HSE06 run on Si-I, substitutional Al next to substitutional Sn (AlSi–SnSi) (remark: Al_Si–Sn_Si(0) may not be converged) finished: net magnetic moment of the defect with charge 0 = 1 μ_B